First-principles data

Calculations on Li$_2$RhGaO$_4$ (P-3m1, No. 164) with PET-OMAD-S+D3(BJ) (machine-learned potential) yield a volume of the conventional unit cell of 88.25 Å³ and a number of atoms in the cell of 8. With DFT (PBEsol), we obtain for Ir$_4$CuPt$_3$ (Fmm2, No. 42) a volume of the conventional unit cell (32 atoms) of 454.3 Å³ and a volume per atom of 14.20 Å³. Calculations on Mg$_3$BeO$_4$ (Cmc2$_1$, No. 36) with HSE06 hybrid DFT yield a unit cell volume (Z = 8) of 565.1 Å³. Calculations on CaPb2WO6 (C2/m) with DFT (PBEsol) yield a cell volume of 280.0 Å³ and a number of formula units Z of 2. With MACE-MPA-0 (machine-learned potential), we obtain for Lu$_2$TiCo$_3$ (P2/m, No. 10) a volume of the unit cell of 96.05 Å³ and a number of atoms in the cell of 6. Calculations on La$_{10}$Co$_7$Ga$_3$ (Pmc2$_1$, No. 26) with r2SCAN meta-GGA yield a unit cell volume (40 atoms) of 984.0 Å³ and a volume per atom of 24.60 Å³. Calculations on Bi$_8$Ga$_{16}$SeS$_{31}$ (P1, No. 1) with r2SCANh yield a unit cell volume of 1398 Å³ and a number of atoms in the cell of 56. Calculations on YAu$_3$ (Pm-3m, No. 221) with r2SCAN meta-GGA yield a volume of the conventional unit cell of 80.99 Å³ and a number of formula units Z of 1. With r2SCAN meta-GGA, we obtain for GdRh$_3$B (Pm-3m, No. 221) a cell volume V of 73.70 Å³, a number of atoms in the cell of 5 and a volume per atom of 14.74 Å³. Calculations on W2O3(BO3)2 (Pc) with r2SCAN meta-GGA yield a unit cell volume of 762.8 Å³ and a number of formula units Z of 4. Calculations on hcp elemental tantalum (P6$_3$/mmc, No. 194) with ADP (force field) (remark: doubtful: it relaxed to a cell whose proportions differ from the given one's by over 8%) yield a unit cell volume (2 atoms) of 37.39 Å³. Calculations on perovskite scandium chromite with DFT (PBEsol) (remark: not the ground state) yield a volume of the unit cell of 195.3 Å³ and a number of atoms in the cell of 20. Calculations on MgSnTe$_2$ (P4/nmm, No. 129) with r2SCAN meta-GGA yield a conventional cell volume (16 atoms) of 473.1 Å³ and a volume per atom of 29.57 Å³. Calculations on PtHfTeSe$_6$ (P2/m, No. 10) with r2SCAN+rVV10 yield a unit cell volume (Z = 2) of 447.1 Å³. With PET-OMat-S+D3(BJ) (machine-learned potential), we obtain for CuInTeS (P1) a cell volume of 399.6 Å³, a number of atoms in the cell of 16 and a volume per atom of 24.97 Å³. Calculations on BiAl3O6 (Pm) with MACE-MPA-0 (machine-learned potential) yield a conventional cell volume (10 atoms) of 123.2 Å³ and a volume per atom of 12.32 Å³. Calculations on Zn3SSeTe (Imm2) with DFT (PBEsol) yield a unit cell volume (Z = 2) of 275.9 Å³. With RPBE, we obtain for post-perovskite calcium iridate a unit-cell volume (Z = 4) of 239.0 Å³ and a volume per atom of 11.95 Å³. Calculations on VTiTaC$_3$ (Imm2, No. 44) with r2SCAN meta-GGA yield a unit-cell volume of 121.6 Å³, a number of atoms in the cell of 12 and a volume per atom of 10.14 Å³. Calculations on TaW$_2$MoS$_8$ (Pmm2, No. 25) with rev-vdW-DF2 yield a unit cell volume of 218.3 Å³ and a number of atoms in the cell of 12. Calculations on EuIrGe$_3$ (I4mm, No. 107) with LAK yield a conventional cell volume (10 atoms) of 203.2 Å³. With DFT (PBE), we obtain for Sc$_2$Fe$_2$Sn (P4/mbm, No. 127) a unit cell volume (10 atoms) of 179.3 Å³ and a volume per atom of 17.93 Å³. With r2SCAN meta-GGA, we obtain for AgSn$_3$ (Cmmm, No. 65) a conventional cell volume of 197.7 Å³, a number of atoms in the cell of 8 and a volume per atom of 24.71 Å³. Calculations on CdI2-type GeI2 (P-3m1) with r2SCAN+rVV10 yield a conventional cell volume of 106.5 Å³ and a number of formula units Z of 1. With HSE06 hybrid DFT, we obtain for Sr$_2$SbBr (I4$_1$/amd, No. 141) a volume of the conventional unit cell (Z = 4) of 589.3 Å³. Calculations on ScAgAl (P-62c, No. 190) with DFT (PBEsol) yield a volume of the conventional unit cell (Z = 6) of 328.2 Å³. Calculations on Cd$_3$HgSe$_2$STe (Cm, No. 8) with SOGGA11 yield a cell volume of 520.2 Å³ and a number of formula units Z of 2. With DFT-LDA, we obtain for UHg$_2$ (P6/mmm, No. 191) a unit cell volume (3 atoms) of 63.51 Å³ and a volume per atom of 21.17 Å³. With r2SCAN+rVV10, we obtain for YbRe$_2$O$_8$ (P-3m1, No. 164) a unit cell volume of 165.8 Å³ and a number of atoms in the cell of 11. With r2SCAN meta-GGA, we obtain for Pd4Pt4Si3Ge (I4mm) a unit-cell volume of 366.5 Å³ and a number of formula units Z of 2. With DFT (PBEsol), we obtain for K2CdGeO4 (I-4) a volume of the conventional unit cell of 266.0 Å³, a number of formula units Z of 2 and a volume per atom of 16.63 Å³. Calculations on LaRu$_2$GeAs (I4mm, No. 107) with DFT (PBEsol) yield a volume of the unit cell (10 atoms) of 182.2 Å³.